First-principles data

Cu1 Li2 O2 [C2/c] by LDA → cell volume V (20 atoms) 191.8 Å³, volume per atom 9.588 Å³
Fe3Cu [P63/mmc] by EAM (force field) → cell volume V 96.41 Å³, number of atoms in the cell 8
Ca1 In2 P2 [P63/mmc] by r2SCAN+rVV10 → cell volume V (Z = 2) 245.1 Å³
Ir1 Pt1 Sn2 [P-3m1] by PBE → cell volume V 81.56 Å³, number of atoms in the cell 4
Cs2HgSn3S8 [P212121] by r2SCAN → cell volume V 1798 Å³, number of atoms in the cell 56
In1 N2 Sc1 [R3m] by PET-OMat-S (machine-learned potential) → cell volume V (hexagonal axes, 12 atoms) 184.3 Å³
Au1 Rb2 Se4 Ta1 [Fddd] by r2SCAN+rVV10 → cell volume V (64 atoms) 1997 Å³
Al1 Fe1 Si1 [I4mm] by r2SCAN → cell volume V 72.42 Å³, number of atoms in the cell 6, volume per atom 12.07 Å³
As1 Ge1 Pb1 Sb1 [R3m] by rev-vdW-DF2 → cell volume V (hexagonal axes) 337.1 Å³, number of formula units Z 3, volume per atom 28.09 Å³
Cs1 Cu1 Se4 Sm2 [Cmcm] by r2SCAN → cell volume V 911.4 Å³, number of atoms in the cell 32
Br1 Cl3 Sr2 [Pn-3m] by r2SCAN → cell volume V 359.0 Å³, number of formula units Z 2
O1 Pb1 Sc3 [Pm-3m] by r2SCAN+rVV10 → cell volume V (5 atoms) 87.90 Å³, volume per atom 17.58 Å³
Sc2RuZn2 [I4/mmm] by r2SCAN → cell volume V 169.4 Å³, number of formula units Z 2
Ga1 In1 S4 Zn1 [I-4] by r2SCAN+rVV10 → cell volume V (14 atoms) 307.7 Å³
TlCaI3 [Pnma] by r2SCAN+rVV10 → cell volume V (20 atoms) 790.2 Å³
Al4 C3 N1 Y1 [C2/m] by r2SCAN → cell volume V (36 atoms) 434.9 Å³, volume per atom 12.08 Å³
rock-salt SrTe by rev-vdW-DF2 → cell volume V (Z = 4) 294.9 Å³
Ag3 Cd1 [P-6m2] by LDA → cell volume V (Z = 1) 66.75 Å³, volume per atom 16.69 Å³
Ba2 Ca1 Mo1 O6 [I4/m] by LDA → cell volume V (20 atoms) 281.4 Å³
I1 Mo1 S1 [F-43m] by r2SCAN+rVV10 → cell volume V (48 atoms) 1120 Å³
Mg1 N4 Zr3 [I4/mmm] by r2SCAN → cell volume V 186.7 Å³, number of atoms in the cell 16
Mn2Pd2Au5 [Cc] by r2SCAN → cell volume V 589.7 Å³, number of atoms in the cell 36
Ba2ZrB4O10 [C2] by r2SCAN → cell volume V 361.8 Å³, number of formula units Z 2
Ba1 La2 O6 Zr1 [R3] by optB86b-vdW → cell volume V (hexagonal axes, 30 atoms) 505.1 Å³, volume per atom 16.84 Å³